Calculated properties

Ti3MnRh2Al3 (P-62m); DFT-r2SCAN; absorptive part of the interband relative permittivity at 0.5 eV: 37; absorptive part of the interband relative permittivity at 0.75 eV: 26; absorptive part of the interband relative permittivity at 1 eV: 21; absorptive part of the interband relative permittivity at 1.25 eV: 24; absorptive part of the interband relative permittivity at 1.5 eV: 24; absorptive part of the interband relative permittivity at 2 eV: 32
La3Mg7Ag2 (R-3m); DFT-r2SCAN; absorptive part of the interband relative permittivity at 0.5 eV: 102; absorptive part of the interband relative permittivity at 0.75 eV: 67; absorptive part of the interband relative permittivity at 1 eV: 42; absorptive part of the interband relative permittivity at 1.25 eV: 23; absorptive part of the interband relative permittivity at 1.5 eV: 21; absorptive part of the interband relative permittivity at 2 eV: 16